First-principles data

When the Hf self-interstitial in α-NaFeO2-type SrHfN2 is calculated with r²SCAN with HSE06 band edges (remark: further charges may be stable), the (+/0) CTL above the VBM is 1.19 eV and the (+/0) CTL below the CBM is 0.00 eV.

When the O self-interstitial in Ba2Y2O5 (C2/m, monoclinic) is calculated with r²SCAN with HSE06 band edges (remark: further charges may be stable), the (0/-) CTL above the VBM is 1.70 eV, the (0/-) CTL below the CBM is 2.65 eV, the (-/2-) CTL above the VBM is 2.00 eV and the (-/2-) CTL below the CBM is 2.35 eV.

We ran r²SCAN+rVV10 with HSE06 band edges on a Nb atom occupying a Th lattice site in K2ThSeS2 (C2/m, monoclinic) and found that its (-/2-) CTL above the VBM is 3.29 eV and its (-/2-) CTL below the CBM is 0.38 eV.

We ran DD-RSH-CAM on S on Hg's site in HgBeS2 (I-42d) and found that its (2+/+) CTL above the VBM is 0.15 eV, its (2+/+) CTL below the CBM is 2.70 eV, its (+/0) CTL above the VBM is 0.73 eV, its (+/0) CTL below the CBM is 2.12 eV, its (0/-) CTL above the VBM is 2.05 eV and its (0/-) CTL below the CBM is 0.80 eV.